Al2 Ge1 Ni1 O6 (space group R3, #146) by r2SCAN+U => first moment of the normalized nickel partial phonon density of states 244 cm^-1, first moment of the normalized aluminum partial phonon density of states 416 cm^-1, first moment of the normalized germanium partial phonon density of states 291 cm^-1, first moment of the normalized oxygen partial phonon density of states 522 cm^-1
Mg15 Si1 (space group P6̄m2, #187) by DFT-r2SCAN => first moment of the normalized magnesium partial phonon density of states 184 cm^-1, first moment of the normalized silicon partial phonon density of states 120 cm^-1
Cr2 O12 P3 (space group R3̄c, #167) by r2SCAN+U => average phonon frequency ⟨ω⟩ 476 cm^-1, Debye temp. (from avg. phonon frequency) 913 K, maximum phonon gap width Δω_max 211 cm^-1, E_ZPE 88.5 meV/atom, specific heat at constant volume at 298 K 0.721 kJ/(kg K)
Bi1 Ca1 O3 (space group R3, #146) by DFT-r2SCAN => first moment of the normalized calcium partial phonon density of states 221 cm^-1, first moment of the normalized bismuth partial phonon density of states 128 cm^-1, first moment of the normalized oxygen partial phonon density of states 361 cm^-1
Li2 O6 Pa1 W1 (space group P1̄, #2) by DFT-r2SCAN => average phonon frequency ⟨ω⟩ 331 cm^-1, Debye temp. (from avg. phonon frequency) 634 K, maximum phonon gap width Δω_max 20 cm^-1, E_ZPE 61.5 meV/atom, specific heat at constant volume at 298 K 0.377 kJ/(kg K)
CaBi2O4 (space group C2/m) by r2SCAN+rVV10 => first moment of the normalized calcium partial phonon density of states 228 cm^-1, first moment of the normalized bismuth partial phonon density of states 105 cm^-1, first moment of the normalized oxygen partial phonon density of states 368 cm^-1
gamma-P₃N₅ by DFT-r2SCAN => first moment of the normalized phosphorus partial phonon density of states 558 cm^-1, first moment of the normalized nitrogen partial phonon density of states 705 cm^-1
As1 Au1 Ca1 (space group P6₃/mmc, #194) by DFT-r2SCAN => first moment of the normalized calcium partial phonon density of states 144 cm^-1, first moment of the normalized gold partial phonon density of states 73 cm^-1, first moment of the normalized arsenic partial phonon density of states 145 cm^-1
Ag₃Cr(NH₃)₆(CN)₆·2H₂O (space group P1̄, #2) by r2SCAN+rVV10 => first moment of the normalized silver partial phonon density of states 88 cm^-1, first moment of the normalized chromium partial phonon density of states 297 cm^-1, first moment of the normalized carbon partial phonon density of states 623 cm^-1, first moment of the normalized oxygen partial phonon density of states 336 cm^-1, first moment of the normalized nitrogen partial phonon density of states 546 cm^-1, first moment of the normalized hydrogen partial phonon density of states 1719 cm^-1
Mn1 S2 (space group P3̄m1, #164) by r2SCAN+rVV10 => first moment of the normalized manganese partial phonon density of states 225 cm^-1, first moment of the normalized sulfur partial phonon density of states 262 cm^-1
Se4 Sn3 (space group R3̄m, #166) by r2SCAN+rVV10 => first moment of the normalized tin partial phonon density of states 98 cm^-1, first moment of the normalized selenium partial phonon density of states 118 cm^-1
Ag6 As1 F12 (space group R3̄, #148) by DFT-r2SCAN => first moment of the normalized silver partial phonon density of states 89 cm^-1, first moment of the normalized arsenic partial phonon density of states 334 cm^-1, first moment of the normalized fluorine partial phonon density of states 267 cm^-1